Computed values

Task: estimate the DFT (PBEsol) result for arsenopyrite-type FeAsSe.
Answer: conventional cell volume (12 atoms) 184.4 Å³ and volume per atom 15.37 Å³

Q: What does DFT (PBEsol) give for fcc iridium (Fm-3m)?
A: The conventional cell volume (4 atoms) is 56.31 Å³.

Task: estimate the MACE-MPA-0+D3(BJ) (machine-learned potential) result for GaAl2As3 (P3m1).
Answer: conventional cell volume (6 atoms) 136.8 Å³

Task: estimate the r2SCAN+rVV10 result for calcium nitride (Ca3N2) (C2/m).
Answer: conventional cell volume (30 atoms) 508.4 Å³